{"compound": "Na₆TlF₁₂", "space_group": "R-3", "method": "HSE06", "calculated band gap [eV]": 2.8}